Calculated properties

| crystal | method | remark | DOS near EF (about ±0.2 eV) [states/eV per atom] |
|---|---|---|---|
| β-CuPd | SCAN | doubtful | 0.604 |